First-principles data

Task: estimate the PBEsol result for MnCo2Ge (space group Fm-3m).
Answer: total magnetic moment 4.99 μB/formula unit

Q: What does r²SCAN+rVV10 give for monoclinic PHF2 (space group P21/m)?
A: The net moment per formula unit is 0.00 μB.

Q: What does HSE06 give for trigonal AgBiP2Se6 (space group P312)?
A: The net magnetic moment is 0.00 μB per formula unit.

Task: estimate the LDA result for monoclinic CoPd3Ni2 (space group C2/m) (remark: another spin order may be lower).
Answer: magnetic moment per formula unit 4.18 μB

Task: estimate the r2SCAN result for trigonal HfTi2N3 (space group P-3m1).
Answer: total magnetic moment per formula unit 0.00 μB

Q: What does r2SCAN give for triclinic Gd16CoSi7O40 (space group P1) (remark: the magnetic order is undecided)?
A: The magnetic moment is 9.00 μB per formula unit.

Task: estimate the r²SCAN+rVV10 result for CsPuCl6 (space group C2/m).
Answer: magnetic moment 0.00 μB/formula unit

Q: What does PBE give for hexagonal Cs6Ba3FeSb4 (space group P63/mmc) (remark: another spin order may be lower)?
A: The magnetic moment is 2.13 μB/formula unit.

Task: estimate the HSE06 result for triclinic SrV4O10 (space group P-1) (remark: the magnetic order is undecided).
Answer: total magnetic moment per formula unit 2.00 μB

Task: estimate the r2SCAN result for orthorhombic Ge4Se3S (space group Pmn21).
Answer: total magnetic moment 0.00 μB per formula unit

Task: estimate the r²SCAN+rVV10 result for hexagonal Hf2TiMnAl3 (space group P6mm) (remark: doubtful; another spin order may be lower).
Answer: net magnetic moment 2.17 μB per formula unit

Q: What does r²SCANh give for orthorhombic W2As2O9 (space group Cmce)?
A: The total magnetic moment is 0.00 μB/formula unit.

Q: What does HSE06 give for monoclinic FePd4Ni4 (space group C2/m) (remark: another spin order may be lower)?
A: The net moment per formula unit is 8.22 μB.

Task: estimate the r2SCAN result for Ti5NiSb2 (space group I4/mcm).
Answer: total magnetic moment per formula unit 2.47 μB

Q: What does rev-vdW-DF2 give for cubic GdPd3 (space group Pm-3m) (remark: in its own antiferromagnetic order)?
A: The total magnetic moment is 0.00 μB per formula unit.

Q: What does r2SCAN give for cubic BaLaZnTl (space group F-43m)?
A: The total spin moment is 0.00 μB per formula unit.